{"compound": "CaVP2O7", "space_group": "P-1", "system": "at 300 K", "method": "r2SCAN+U", "intragrain lattice thermal conductivity along a for a grain size of 100 nm [W/(m K)]": 2.2, "intragrain lattice thermal conductivity along b for a grain size of 100 nm [W/(m K)]": 3.0, "lattice contribution to the thermal conductivity along c within one grain of size 100 nm [W/(m K)]": 2.4}
{"compound": "trigonal MgRu2O6 (magnesium ruthenium oxide)", "space_group": "P321", "system": "at a temperature of 300 K", "method": "r2SCAN meta-GGA", "intragrain lattice thermal conductivity along a for a grain size of 100 nm [W/(m K)]": 7.8, "intragrain lattice thermal conductivity along b for a grain size of 100 nm [W/(m K)]": 7.8, "lattice contribution to the thermal conductivity along c within one grain of size 100 nm [W/(m K)]": 11}
{"compound": "iron orthosilicate olivine", "system": "at a temperature of 300 K", "method": "r2SCAN+U", "intragrain lattice thermal conductivity along a for a grain size of 100 nm [W/(m K)]": 1.8, "intragrain lattice thermal conductivity along b for a grain size of 100 nm [W/(m K)]": 4.3, "lattice contribution to the thermal conductivity along c within one grain of size 100 nm [W/(m K)]": 3.7}
{"compound": "monoclinic CrZrO4 (chromium zirconium oxide)", "space_group": "P2/c", "system": "at a temperature of 300 K", "method": "r2SCAN+U", "intragrain lattice thermal conductivity along a for a grain size of 100 nm [W/(m K)]": 7.1, "intragrain lattice thermal conductivity along b for a grain size of 100 nm [W/(m K)]": 5.1, "lattice contribution to the thermal conductivity along c within one grain of size 100 nm [W/(m K)]": 7.3}
{"compound": "monoclinic CuAuSe2S2", "space_group": "P21/m", "system": "at a temperature of 300 K", "method": "r2SCAN meta-GGA", "intragrain lattice thermal conductivity along a for a grain size of 100 nm [W/(m K)]": 1.3, "intragrain lattice thermal conductivity along b for a grain size of 100 nm [W/(m K)]": 3.5, "lattice contribution to the thermal conductivity along c within one grain of size 100 nm [W/(m K)]": 3.5}
{"compound": "PdAs2O6", "space_group": "P-31m", "system": "at 600 K", "method": "r2SCAN meta-GGA", "intragrain lattice thermal conductivity along a for a grain size of 100 nm [W/(m K)]": 8.1, "intragrain lattice thermal conductivity along b for a grain size of 100 nm [W/(m K)]": 8.1, "lattice contribution to the thermal conductivity along c within one grain of size 100 nm [W/(m K)]": 4.1}
{"compound": "tetragonal ordered Sr0.25Ca0.75Se", "space_group": "P4/mmm", "system": "at a temperature of 300 K", "method": "r2SCAN+rVV10", "intragrain lattice thermal conductivity along a for a grain size of 100 nm [W/(m K)]": 7.3, "intragrain lattice thermal conductivity along b for a grain size of 100 nm [W/(m K)]": 7.3, "lattice contribution to the thermal conductivity along c within one grain of size 100 nm [W/(m K)]": 4.5}
{"compound": "monoclinic CuZnV2O7 (copper zinc vanadium oxide)", "space_group": "C2", "system": "at a temperature of 300 K", "method": "r2SCAN meta-GGA", "intragrain lattice thermal conductivity along a for a grain size of 100 nm [W/(m K)]": 1.3, "intragrain lattice thermal conductivity along b for a grain size of 100 nm [W/(m K)]": 1.6, "lattice contribution to the thermal conductivity along c within one grain of size 100 nm [W/(m K)]": 1.8}
{"compound": "hexagonal lutetium scandate (LuScO3)", "space_group": "P63cm", "system": "at a temperature of 600 K", "method": "r2SCAN meta-GGA", "intragrain lattice thermal conductivity along a for a grain size of 100 nm [W/(m K)]": 3.7, "intragrain lattice thermal conductivity along b for a grain size of 100 nm [W/(m K)]": 3.7, "lattice contribution to the thermal conductivity along c within one grain of size 100 nm [W/(m K)]": 2.8}
{"compound": "orthorhombic SrMg2MoN4 (strontium magnesium molybdenum nitride)", "space_group": "Pmn21", "system": "at a temperature of 600 K", "method": "r2SCAN meta-GGA", "intragrain lattice thermal conductivity along a for a grain size of 100 nm [W/(m K)]": 3.6, "intragrain lattice thermal conductivity along b for a grain size of 100 nm [W/(m K)]": 2.0, "lattice contribution to the thermal conductivity along c within one grain of size 100 nm [W/(m K)]": 2.8}
{"compound": "orthorhombic BiCu2O2(AsO4)", "space_group": "Pnma", "system": "at a temperature of 300 K", "method": "r2SCAN meta-GGA", "intragrain lattice thermal conductivity along a for a grain size of 100 nm [W/(m K)]": 1.6, "intragrain lattice thermal conductivity along b for a grain size of 100 nm [W/(m K)]": 4.0, "lattice contribution to the thermal conductivity along c within one grain of size 100 nm [W/(m K)]": 1.4}
{"compound": "orthorhombic YAlS3 (yttrium aluminum sulfide)", "space_group": "Pnma", "system": "at a temperature of 600 K", "method": "r2SCAN meta-GGA", "intragrain lattice thermal conductivity along a for a grain size of 100 nm [W/(m K)]": 1.4, "intragrain lattice thermal conductivity along b for a grain size of 100 nm [W/(m K)]": 1.4, "lattice contribution to the thermal conductivity along c within one grain of size 100 nm [W/(m K)]": 1.2}
{"compound": "tetragonal YAgCr2O8 (yttrium silver chromium oxide)", "space_group": "I-4", "system": "at a temperature of 600 K", "method": "r2SCAN meta-GGA", "intragrain lattice thermal conductivity along a for a grain size of 100 nm [W/(m K)]": 1.5, "intragrain lattice thermal conductivity along b for a grain size of 100 nm [W/(m K)]": 1.5, "lattice contribution to the thermal conductivity along c within one grain of size 100 nm [W/(m K)]": 1.1}
{"compound": "monoclinic TeSe2", "space_group": "C2", "system": "at a temperature of 300 K", "method": "r2SCAN+rVV10", "intragrain lattice thermal conductivity along a for a grain size of 100 nm [W/(m K)]": 0.88, "intragrain lattice thermal conductivity along b for a grain size of 100 nm [W/(m K)]": 1.3, "lattice contribution to the thermal conductivity along c within one grain of size 100 nm [W/(m K)]": 2.8}
{"compound": "tetragonal Cu2MgSiS4", "space_group": "I-42m", "system": "at a temperature of 600 K", "method": "r2SCAN meta-GGA", "intragrain lattice thermal conductivity along a for a grain size of 100 nm [W/(m K)]": 1.9, "intragrain lattice thermal conductivity along b for a grain size of 100 nm [W/(m K)]": 1.9, "lattice contribution to the thermal conductivity along c within one grain of size 100 nm [W/(m K)]": 1.4}
{"compound": "Ag2Cr2SbS6", "space_group": "C2/m", "system": "at 600 K", "method": "r2SCAN meta-GGA", "intragrain lattice thermal conductivity along a for a grain size of 100 nm [W/(m K)]": 2.1, "intragrain lattice thermal conductivity along b for a grain size of 100 nm [W/(m K)]": 1.9, "lattice contribution to the thermal conductivity along c within one grain of size 100 nm [W/(m K)]": 1.9}
{"compound": "monoclinic KMgMnCl6 (potassium magnesium manganese chloride)", "space_group": "C2/c", "system": "at a temperature of 300 K", "method": "r2SCAN+U+rVV10", "intragrain lattice thermal conductivity along a for a grain size of 100 nm [W/(m K)]": 1.0, "intragrain lattice thermal conductivity along b for a grain size of 100 nm [W/(m K)]": 0.86, "lattice contribution to the thermal conductivity along c within one grain of size 100 nm [W/(m K)]": 0.48}
{"compound": "4H-AlN", "space_group": "P63mc", "system": "at 300 K", "method": "r2SCAN meta-GGA", "intragrain lattice thermal conductivity along a for a grain size of 100 nm [W/(m K)]": 93, "intragrain lattice thermal conductivity along b for a grain size of 100 nm [W/(m K)]": 93, "lattice contribution to the thermal conductivity along c within one grain of size 100 nm [W/(m K)]": 68}
{"compound": "hexagonal Ce3ZnAlS7 (cerium zinc aluminum sulfide)", "space_group": "P63", "system": "at a temperature of 600 K", "method": "r2SCAN meta-GGA", "intragrain lattice thermal conductivity along a for a grain size of 100 nm [W/(m K)]": 0.72, "intragrain lattice thermal conductivity along b for a grain size of 100 nm [W/(m K)]": 0.72, "lattice contribution to the thermal conductivity along c within one grain of size 100 nm [W/(m K)]": 0.95}
{"compound": "orthorhombic KP4N7", "space_group": "Pnma", "system": "at a temperature of 300 K", "method": "r2SCAN meta-GGA", "intragrain lattice thermal conductivity along a for a grain size of 100 nm [W/(m K)]": 6.4, "intragrain lattice thermal conductivity along b for a grain size of 100 nm [W/(m K)]": 5.7, "lattice contribution to the thermal conductivity along c within one grain of size 100 nm [W/(m K)]": 8.1}
{"compound": "monoclinic KAlP4O12", "space_group": "C2/m", "system": "at a temperature of 300 K", "method": "r2SCAN meta-GGA", "intragrain lattice thermal conductivity along b for a grain size of 100 nm [W/(m K)]": 1.1}